1. Ag1 Al1 Ni1 Ti1 in F4̄3m, #216: vdW-DF3-opt1 volume of the unit cell 227.2 Å³, number of atoms in the cell 16, volume per atom 14.20 Å³
2. Al5 N6 Y1 in R32, #155: PET-OMAD-S+D3(BJ) (machine-learned potential) volume of the unit cell (hexagonal axes) 386.9 Å³, number of atoms in the cell 36
3. Ce1 Er1 Rb2 Se4 in P2/m, #10: r²SCAN+rVV10 volume of the unit cell 249.5 Å³, number of formula units Z 1, volume per atom 31.19 Å³
4. O6 Sc1 Ta1 Zr1 in P4₂nm, #102: DFT-PBEsol volume of the unit cell (Z = 2) 217.3 Å³
5. Ga4 Ge1 Pb4 S12 in P4̄2₁c, #114: r²SCAN+rVV10 volume of the unit cell 981.9 Å³, number of formula units Z 2, volume per atom 23.38 Å³
6. Cu1 Na2 O2 in Immm, #71: DFT-r2SCAN volume of the unit cell 129.2 Å³, number of atoms in the cell 10
7. Al3 Sc2 Zn1 in P6₃/mmc, #194: DFT-HSE06 volume of the unit cell 213.9 Å³, number of atoms in the cell 12
8. S in C2/c: r²SCAN+D3(BJ) volume of the unit cell 196.2 Å³, number of atoms in the cell 8
9. Ge2Sb2Te5 in P-1: DFT-PBEsol volume of the unit cell 268.9 Å³, number of formula units Z 1
10. Mg1 Nb2 O6 in P4₂/mnm, #136: DFT-PBEsol volume of the unit cell (18 atoms) 204.1 Å³, volume per atom 11.34 Å³
11. Cl5 Rb1 Sn2 in I4/mcm, #140: DFT-r2SCAN volume of the unit cell (32 atoms) 946.6 Å³
12. Ir2CuB2 in C2: DFT-r2SCAN volume of the unit cell (20 atoms) 275.4 Å³
13. Hf2 Mn1 S4 in Fd3̄m, #227: DFT-r2SCAN volume of the unit cell 1152 Å³, number of formula units Z 8, volume per atom 20.57 Å³
14. Zr4ZnCdO in P-1: DFT-PBEsol volume of the unit cell (14 atoms) 251.6 Å³
15. Ag16In15AsSe16S16 in C2: HSEsol volume of the unit cell 3245 Å³, number of atoms in the cell 128
16. ZnSnO3 in Pnma: DFT-PBE volume of the unit cell (Z = 4) 230.2 Å³
17. H1 Ni4 in Pm3̄m, #221: DFT-r2SCAN volume of the unit cell (5 atoms) 44.30 Å³
18. monoclinic BiVO₄ in C2/c, #15: DFT-PBE volume of the unit cell 305.6 Å³, number of atoms in the cell 24
19. Cd1 O3 Zn2 in P3m1, #156: SevenNet-0 (machine-learned potential) volume of the unit cell (12 atoms) 166.1 Å³
20. C3 Ge4 Si1 in P3m1, #156: OFR2 volume of the unit cell 115.4 Å³, number of atoms in the cell 8, volume per atom 14.42 Å³
21. BeAg2IBr3 in Cm: DFT-PBEsol volume of the unit cell 413.4 Å³, number of atoms in the cell 14
22. La3 O1 Zn1 in Cmcm, #63: r²SCAN+rVV10 volume of the unit cell (20 atoms) 494.8 Å³
23. At1 Cl3 in Cmc2₁, #36: rVV10 volume of the unit cell (Z = 4) 492.7 Å³
24. Nb1 O4 Y1 in P2₁, #4: DFT-PBE volume of the unit cell 147.0 Å³, number of formula units Z 2, volume per atom 12.25 Å³
25. Al1 Li3 S2 in P3̄m1, #164: DFT-r2SCAN volume of the unit cell 103.3 Å³, number of atoms in the cell 6
26. Cu3 Pd1 Y4 in Pmm2, #25: DFT-r2SCAN volume of the unit cell 174.2 Å³, number of formula units Z 1
27. Pt1 Sn1 Te1 in Pca2₁, #29: DFT-r2SCAN volume of the unit cell 280.4 Å³, number of atoms in the cell 12, volume per atom 23.37 Å³
28. As4 Rh4 Ti3 in Pm, #6: DFT-r2SCAN volume of the unit cell (11 atoms) 176.8 Å³
29. Hf2 O12 P2 Se1 in Cc, #9: DFT-r2SCAN volume of the unit cell (Z = 4) 1059 Å³
30. GaS in I4/mmm: DFT-r2SCAN volume of the unit cell (8 atoms) 143.0 Å³, volume per atom 17.87 Å³
31. F1 N2 Na2 in C2/m, #12: PET-MAD-S 1.6 (machine-learned potential) volume of the unit cell (10 atoms) 124.6 Å³
32. CuAu-ordered CuGaS2 in P-4m2: DFT-PBEsol volume of the unit cell 74.29 Å³, number of formula units Z 1